stannite-type Cu2FeSnSe4 was studied in r2SCAN meta-GGA, where its conduction-band density-of-states effective mass equals 1.6 m0, its effective DOS N_c (T = 300 K) equals 5e+19 per cm³, its energy separation to the next conduction band of the same spin equals 0.18 eV, its effective hole mass equals 0.87 m0, its hole DOS mass m_dh equals 1.4 m0 and its valence band effective density of states N_v at 300 K equals 4.3e+19 per cm³.
Within r2SCAN meta-GGA, Y3IrPt2Zn3 (No. 189) is found to have an average Bader volume of Y of 14.9 Å3, an average Bader volume of Ir of 25.2 Å3, an average Bader volume of Pt of 28.4 Å3 and an average Bader volume of Zn of 15.9 Å3.
Within r2SCAN meta-GGA, an isolated Zn solute atom in Ti3Rh2In3 (No. 189) (remark: it replaces In; with a chemical potential of -0.27 eV for the replaced atom) is found to have an enthalpy of dissolution of the solute from its elemental form of -0.14 eV.
Nb3CuC2S2 (P3m1) was studied in r2SCAN meta-GGA, where its crystal density equals 6.63 g/cm³, its energy above the lowest-energy combination of other phases equals 51 meV atom⁻¹, its cohesive energy equals 6.32 eV/atom and its electronic density of states at the Fermi level N(E_F) equals 0.29 per eV per atom.
cubic Co3O4(111) on an orthorhombic ScAlN2(100) [wurtzite (11-20)] substrate was studied in r²SCAN+rVV10, where its work of separation equals 2.57 J m⁻², its shortest nearest-neighbour distance across the interface equals 1.76 Å and its interfacial dipole energy equals 0.696 eV.
BaLaBi (No. 139) was studied in r²SCAN+rVV10, where its Ba magnetic moment equals 0.05 μ_B and its La magnetic moment equals 0.42 μ_B.
CaMoO4(101) (No. 141) (terminated by O over Mo, O and 2 O) was studied in r2SCAN meta-GGA, where its energy of filled surface states above the top of the valence band equals 0.92 eV and its half the trace of the surface stress tensor (tensile positive) equals 0.3 N/m.
Within HSE06+SOC, electron carriers in Sr2WO5 (No. 62) is found to have an absolute Seebeck coefficient S(T = 300 K) at doping level N = 1e+18 cm⁻³ of -676 uV/K, an absolute Seebeck coefficient S(T = 300 K) at doping level N = 1e+19 cm⁻³ of -477 uV/K, an absolute Seebeck coefficient S(T = 300 K) at doping level N = 1e+20 cm⁻³ of -280 uV/K and an absolute Seebeck coefficient S(T = 300 K) at doping level N = 1e+21 cm⁻³ of -84 uV/K.
Within DFT (PBEsol), Sr2Sc2Si2PN5 (No. 1) is found to have a lowest optical phonon frequency at Γ (imaginary shown as negative) of 95.15 cm^-1, an average high-frequency dielectric constant of 6.868 and a directionally averaged long-wavelength refractive index of 2.621.
Within r2SCAN meta-GGA, Nb6P2N (No. 12) is found to have an ε_2 at 3 eV excluding the intraband (Drude) term of 19 and an ε_2 at 5 eV excluding the intraband (Drude) term of 11.
Within r²SCAN+rVV10, Cs3K3CdCl8 (R-3m) is found to have an avg. Bader charge (Cs) of 0.86 e, an avg. Bader charge (K) of 0.86 e, an avg. Bader charge (Cd) of 1.23 e and an avg. Bader charge (Cl) of -0.80 e.
an In0.1875Al0.75Ga0.0625As0.375P0.625/In0.5Ga0.5As0.8125P0.1875 heterostructure, strained to GaAs (001) was studied in HSE06+SOC, where its conduction band offset E_c(In0.5Ga0.5As0.8125P0.1875) − E_c(In0.1875Al0.75Ga0.0625As0.375P0.625) equals -0.274 eV, its valence band offset E_v(In0.1875Al0.75Ga0.0625As0.375P0.625) − E_v(In0.5Ga0.5As0.8125P0.1875) equals -0.746 eV, its theoretical E_g(In0.1875Al0.75Ga0.0625As0.375P0.625) equals 2.00 eV and its theoretical E_g(In0.5Ga0.5As0.8125P0.1875) equals 0.976 eV.